Calculated properties

At the r²SCAN level, Ti2Mn2Ir2GaGe (space group P-4m2) shows a Drude plasma energy ħΩ_p of 2.39 eV, a Fermi-surface rms average of vF of 2.09 ×10⁵ m/s, a resistivity–mean free path product (ρλ) of 19.9 ×10⁻¹⁶ Ω m², an ωp,min of 2.14 eV, a ħω_p (max) of 2.50 eV and a ρ × λ (best axis) of 18.4 ×10⁻¹⁶ Ω m².

At the r²SCAN level, orthorhombic Mg-Ag-Zn compound MgAgZn2 (space group Pmmn, no. 59) shows a Drude plasma energy ħΩ_p of 7.36 eV, a Fermi-surface rms average of vF of 11.7 ×10⁵ m/s, a resistivity–mean free path product (ρλ) of 11.1 ×10⁻¹⁶ Ω m², an ωp,min of 6.60 eV, a ħω_p (max) of 7.77 eV and a ρ × λ (best axis) of 10.5 ×10⁻¹⁶ Ω m².

At the r²SCAN level, AgZn2Al (space group R-3m) shows a Drude plasma energy ħΩ_p of 8.20 eV, a Fermi-surface rms average of vF of 12.1 ×10⁵ m/s, a resistivity–mean free path product (ρλ) of 9.21 ×10⁻¹⁶ Ω m², an ωp,min of 7.50 eV, a ħω_p (max) of 8.53 eV and a ρ × λ (best axis) of 8.42 ×10⁻¹⁶ Ω m².

At the r²SCAN level, orthorhombic Dy-Ni-Ga compound DyNiGa2 (space group Cmcm, no. 63) shows a Drude plasma energy ħΩ_p of 4.01 eV, a Fermi-surface rms average of vF of 5.40 ×10⁵ m/s, a resistivity–mean free path product (ρλ) of 17.4 ×10⁻¹⁶ Ω m², an ωp,min of 3.21 eV, a ħω_p (max) of 4.87 eV and a ρ × λ (best axis) of 11.8 ×10⁻¹⁶ Ω m².

At the r²SCAN level, orthorhombic palladium arsenide (Pd2As) (space group Cmc2_1, no. 36) shows a Drude plasma energy ħΩ_p of 2.93 eV, a Fermi-surface rms average of vF of 4.30 ×10⁵ m/s, a resistivity–mean free path product (ρλ) of 25.9 ×10⁻¹⁶ Ω m², an ωp,min of 2.86 eV, a ħω_p (max) of 2.97 eV and a ρ × λ (best axis) of 25.1 ×10⁻¹⁶ Ω m².

At the r²SCAN level, YMgGaGe2 (space group P3m1) shows a Drude plasma energy ħΩ_p of 1.71 eV, a Fermi-surface rms average of vF of 4.31 ×10⁵ m/s, a resistivity–mean free path product (ρλ) of 81.2 ×10⁻¹⁶ Ω m², an ωp,min of 1.62 eV, a ħω_p (max) of 1.76 eV and a ρ × λ (best axis) of 74.3 ×10⁻¹⁶ Ω m².

According to r²SCAN, monoclinic Y-Sc compound Y2Sc5 (space group C2/m, no. 12) has a Drude plasma energy ħΩ_p of 1.74 eV, a Fermi-surface rms average of vF of 1.73 ×10⁵ m/s, a resistivity–mean free path product (ρλ) of 30.7 ×10⁻¹⁶ Ω m², an ωp,min of 1.37 eV, a ħω_p (max) of 2.18 eV and a ρ × λ (best axis) of 20.4 ×10⁻¹⁶ Ω m².

According to r²SCAN, orthorhombic Hf-Nb-Mo compound HfNbMo6 (space group Amm2, no. 38) has a Drude plasma energy ħΩ_p of 6.79 eV, a Fermi-surface rms average of vF of 7.40 ×10⁵ m/s, a resistivity–mean free path product (ρλ) of 8.41 ×10⁻¹⁶ Ω m², an ωp,min of 6.46 eV, a ħω_p (max) of 7.24 eV and a ρ × λ (best axis) of 7.63 ×10⁻¹⁶ Ω m².

At the r²SCAN level, cubic titanium zinc oxide (Ti3Zn2O) (space group P4_132, no. 213) shows a Drude plasma energy ħΩ_p of 1.82 eV, a Fermi-surface rms average of vF of 1.53 ×10⁵ m/s, a resistivity–mean free path product (ρλ) of 27.3 ×10⁻¹⁶ Ω m² and a current spin polarization of 38 %.

At the r²SCAN level, monoclinic Sr-Pd-Au compound Sr6Pd3Au (space group P2_1/m, no. 11) shows a Drude plasma energy ħΩ_p of 1.72 eV, a Fermi-surface rms average of vF of 2.85 ×10⁵ m/s, a resistivity–mean free path product (ρλ) of 50.5 ×10⁻¹⁶ Ω m², an ωp,min of 1.50 eV, a ħω_p (max) of 1.84 eV and a ρ × λ (best axis) of 44.4 ×10⁻¹⁶ Ω m².

At the r²SCAN level, rhombohedral Sc-Ni-Pd-Zn compound Sc4Ni2PdZn (space group R-3m, no. 166) shows a Drude plasma energy ħΩ_p of 4.85 eV, a Fermi-surface rms average of vF of 4.45 ×10⁵ m/s, a resistivity–mean free path product (ρλ) of 9.92 ×10⁻¹⁶ Ω m², an ωp,min of 4.51 eV, a ħω_p (max) of 5.01 eV and a ρ × λ (best axis) of 9.31 ×10⁻¹⁶ Ω m².

According to r2SCAN+rVV10, Y6CrSb2 (space group P-62m) has a Drude plasma energy ħΩ_p of 1.95 eV, a Fermi-surface rms average of vF of 2.79 ×10⁵ m/s, a resistivity–mean free path product (ρλ) of 38.4 ×10⁻¹⁶ Ω m², an ωp,min of 1.56 eV, a ħω_p (max) of 2.55 eV and a ρ × λ (best axis) of 20.6 ×10⁻¹⁶ Ω m².